{"formula": "FePtAuCu", "sg": "I-4m2", "xc": "MS1", "unit cell volume (8 atoms) [Å³]": 111.1}
{"formula": "AgCo2O4", "sg": "R-3m", "xc": "r2SCAN+U", "unit cell volume (hexagonal axes, Z = 6) [Å³]": 446.5}
{"formula": "Zr3Co4Ge4", "sg": "Immm", "xc": "r2SCAN+rVV10", "unit cell volume [Å³]": 322.3, "number of formula units Z": 2}
{"formula": "In5N2PSbAs", "sg": "Cm", "xc": "PBEsol", "unit cell volume (Z = 2) [Å³]": 451.0, "volume per atom [Å³]": 22.55}
{"formula": "Mn3Co", "sg": "Cmcm", "xc": "r2SCAN", "unit cell volume [Å³]": 205.9, "number of atoms in the cell": 16}
{"formula": "SrHgO2", "sg": "R-3m", "xc": "PET-OMat-S (machine-learned potential)", "unit cell volume (hexagonal axes, 12 atoms) [Å³]": 253.6}
{"formula": "C10H6N2O4", "sg": "P-1", "xc": "HSE06+D3(BJ)", "unit cell volume (Z = 2) [Å³]": 459.9, "volume per atom [Å³]": 10.45}
{"formula": "CoRu", "sg": "P4/mmm", "xc": "PBE", "unit cell volume [Å³]": 24.40, "number of atoms in the cell": 2}
{"formula": "Fe8In2Sn", "sg": "C2/m", "xc": "r2SCAN", "unit cell volume (22 atoms) [Å³]": 313.1, "volume per atom [Å³]": 14.23}
{"formula": "LaPt2GeSi", "sg": "P4/nmm", "xc": "MACE-MPA-0 (machine-learned potential)", "unit cell volume [Å³]": 191.8, "number of atoms in the cell": 10}
{"formula": "Ti2MoC2", "sg": "Cm", "xc": "r2SCAN", "unit cell volume [Å³]": 116.3, "number of formula units Z": 2}
{"formula": "Y2TaNbO8", "sg": "P2", "xc": "r2SCAN", "unit cell volume [Å³]": 147.1, "number of atoms in the cell": 12, "volume per atom [Å³]": 12.26}
{"formula": "Co2FeGa", "sg": "P4/mmm", "xc": "MACE-MPA-0 (machine-learned potential)", "unit cell volume [Å³]": 47.56, "number of formula units Z": 1, "volume per atom [Å³]": 11.89}
{"formula": "Sc2Hf3ZrAl6", "sg": "Imm2", "xc": "PET-OMAD-S (machine-learned potential)", "unit cell volume [Å³]": 445.9, "number of formula units Z": 2, "volume per atom [Å³]": 18.58}
{"formula": "Zr4GaC2S", "sg": "P-6m2", "xc": "HSE06", "unit cell volume [Å³]": 128.9, "number of formula units Z": 1}
{"formula": "Pd2Cu2Zn3Sn2", "sg": "R-3m", "xc": "PBEsol", "unit cell volume (hexagonal axes, 27 atoms) [Å³]": 428.2}